First-principles data

Crystal  Symmetry  Method  Result
C13H10F2N2O3  P-1, triclinic  r²SCAN+rVV10  mean Bader effective charge QB of C 0.42 e; mean Bader effective charge QB of H 0.23 e; mean Bader effective charge QB of O -1.24 e; mean Bader effective charge QB of N -1.35 e; mean Bader effective charge QB of F -0.69 e
LiTb2CuO2Se2  P-4m2  DFT (r2SCAN)  mean Bader effective charge QB of Li 0.87 e; mean Bader effective charge QB of Tb 2.11 e; mean Bader effective charge QB of Cu 0.25 e; mean Bader effective charge QB of O -1.39 e; mean Bader effective charge QB of Se -1.28 e
SrMgSi2  Pnma  DFT (r2SCAN)  mean Bader effective charge QB of Sr 1.35 e; mean Bader effective charge QB of Mg 1.51 e; mean Bader effective charge QB of Si -1.43 e
K2HfTeSe2  Cmcm, orthorhombic  r²SCAN+rVV10  mean Bader effective charge QB of K 0.82 e; mean Bader effective charge QB of Hf 1.95 e; mean Bader effective charge QB of Te -1.15 e; mean Bader effective charge QB of Se -1.22 e
CaMg2VF8  Cmmm, orthorhombic  r²SCAN+U  mean Bader effective charge QB of Ca 1.67 e; mean Bader effective charge QB of Mg 1.80 e; mean Bader effective charge QB of V 1.63 e; mean Bader effective charge QB of F -0.86 e
MgZn2-type ErTc2  -  DFT (r2SCAN)  mean Bader effective charge QB of Er 1.45 e; mean Bader effective charge QB of Tc -0.73 e
Li4Sn3S8  R-3m, rhombohedral  DFT (r2SCAN)  mean Bader effective charge QB of Li 0.89 e; mean Bader effective charge QB of Sn 1.73 e; mean Bader effective charge QB of S -1.10 e
C10H8I2N2O2Pb  C2/c, monoclinic  r²SCAN+rVV10  mean Bader effective charge QB of N -0.71 e; mean Bader effective charge QB of H 0.11 e; mean Bader effective charge QB of Pb 1.20 e; mean Bader effective charge QB of C 0.19 e; mean Bader effective charge QB of O -0.67 e; mean Bader effective charge QB of I -0.61 e